First-principles data

r2SCAN gives the Mg-Pd-In compound Mg2PdIn2 [I41/amd, no. 141] a mean Bader basin volume (Mg) of 7.8 Å³, a mean Bader basin volume (Pd) of 28.8 Å³ and a mean Bader basin volume (In) of 32.1 Å³.
r2SCAN + spin-orbit coupling predicts that holes in MgBeSn2As4 [I-4] (remark: The undoped crystal's own electrons and holes change the coefficient by 10 μV/K or more up to 10¹⁸ per cm³ at 900 K, and the second set's often at heavier doping and lower temperature too. Those values hang on the gap, and on giving electrons and holes the same relaxation time. r2SCAN usually makes a gap too narrow. HSE06 gives these bands a gap of 1.20 eV) has a Seebeck coefficient at 900 K (doping 1e+18 per cm³) of 480 μV/K, a Seebeck coefficient at 900 K (doping 1e+19 per cm³) of 446 μV/K, a Seebeck coefficient at 900 K (doping 1e+20 per cm³) of 261 μV/K and a Seebeck coefficient at 900 K (doping 1e+21 per cm³) of 117 μV/K.
r2SCAN+rVV10 predicts that Rb7O2BrCl2 [Imm2, no. 44] has an energy above hull of 78 meV/atom, a cohesive energy of 2.89 eV/atom and a density of 3.20 g/cm³.
r2SCAN + spin-orbit coupling predicts that n-type carriers in norsethite barium magnesium carbonate [R-3c, no. 167] has a Seebeck coefficient at 900 K (doping 1e+18 per cm³) of -679 μV/K, a Seebeck coefficient at 900 K (doping 1e+19 per cm³) of -481 μV/K, a Seebeck coefficient at 900 K (doping 1e+20 per cm³) of -288 μV/K and a Seebeck coefficient at 900 K (doping 1e+21 per cm³) of -120 μV/K.
HSE06 predicts that Nb on the Ti site (Nb_{Ti}) in Zr3TiO8 (zirconium titanium oxide) [I-42m, no. 121] has a transition level above valence band (+1/0) of 4.04 eV and a transition level below conduction band (+1/0) of 1.09 eV.
HSE06 + spin-orbit coupling gives holes in SrSbSe2F [P4/nmm, no. 129] a Seebeck coefficient at 900 K (doping 1e+18 per cm³) of -13 μV/K and a Seebeck coefficient at 900 K (doping 1e+20 per cm³) of 82 μV/K.
r2SCANh gives Ca23HgSn4O32 (calcium mercury tin oxide) [Cmmm, no. 65] an energy of formation of -2.9 eV per atom.
r2SCAN+U predicts that Sr3Ni2O6 (strontium nickel oxide) [R-3c, no. 167] has a mean Bader basin volume (Sr) of 15.6 Å³, a mean Bader basin volume (Ni) of 8.6 Å³ and a mean Bader basin volume (O) of 12.7 Å³.